thulium manganite (#185) by DFT (r2SCAN) → θCW without 4f moments -274 K